First-principles data

crystal; symmetry; theory; volume-normalized absorption cross section of a small nanosphere in water (400–700 nm) [μm²/μm³]; volume-normalized absorption cross section of a small nanosphere in water (700–1350 nm) [μm²/μm³]
SnTe5; C2/m; r2SCAN+rVV10; 8.3; 3.2